Compound  Symmetry  Theory  Result
AsBeLiO3  P-1  HSE06 hybrid DFT  volume of the unit cell (12 atoms) 149.8 Å³; volume per atom 12.48 Å³
zinc-blende GaAs  F-43m  MS2  volume of the unit cell 183.8 Å³; number of formula units Z 4
AlGa6O12Sc  P1  DFT (PBE)  volume of the unit cell (20 atoms) 221.8 Å³
C10H18N2O6  P21  r2SCAN+rVV10  volume of the unit cell (Z = 2) 583.9 Å³
CoGa5Y  P4/mmm  r2SCAN meta-GGA  volume of the unit cell 118.5 Å³; number of atoms in the cell 7
CaFeIn3O4  R3m  r2SCAN meta-GGA  volume of the unit cell (hexagonal axes, 54 atoms) 983.9 Å³
HfTiNb4  P4/mmm  r2SCAN meta-GGA  volume of the unit cell 111.4 Å³; number of atoms in the cell 6
C13H32Br2N2O2  P1  r2SCAN+rVV10  volume of the unit cell 440.6 Å³; number of atoms in the cell 51
Al3C3La  P6_3/mmc  SevenNet-0 (machine-learned potential)  volume of the unit cell (Z = 2) 188.0 Å³
BiCaClO2  P2_1/m  PBEsol+D3(BJ)  volume of the unit cell 186.0 Å³; number of formula units Z 2; volume per atom 18.60 Å³
MgSb2O6  P-31m  DFT (PBEsol)  volume of the unit cell (9 atoms) 105.9 Å³
Au3Sn  Fm-3m  N12-SX  volume of the unit cell 304.4 Å³; number of formula units Z 4
Cd4STe3  P-43m  r2SCAN meta-GGA  volume of the unit cell 260.7 Å³; number of formula units Z 1
Ca3Mg2Cu2P4  P-3m1  HSE06 hybrid DFT  volume of the unit cell 218.1 Å³; number of formula units Z 1
Mg2Sn9Sr3  Immm  r2SCAN meta-GGA  volume of the unit cell (28 atoms) 820.1 Å³
Al5Ti  Amm2  SCAN  volume of the unit cell 192.2 Å³; number of formula units Z 2
Y2GaSnGe  Cm  DFT (PBEsol)  volume of the unit cell (10 atoms) 228.1 Å³
C10H10I2CdN6O2  P-1  rVV10  volume of the unit cell 386.6 Å³; number of formula units Z 1
Ag7Pd  Fm-3m  r2SCAN meta-GGA  volume of the unit cell 541.1 Å³; number of formula units Z 4
Ge  Cmcm  Tersoff (force field)  volume of the unit cell 601.0 Å³; number of atoms in the cell 24
GeNbNi  I4/mmm  HSE06 hybrid DFT  volume of the unit cell (12 atoms) 169.5 Å³
AsFHg2  R3m  DFT (PBEsol)  volume of the unit cell (hexagonal axes) 291.9 Å³; number of formula units Z 3
CNVW  P3m1  SevenNet-l3i5 (machine-learned potential)  volume of the unit cell (Z = 1) 38.93 Å³
MoTa2W9  P-3m1  EAM (force field)  volume of the unit cell 193.8 Å³; number of atoms in the cell 12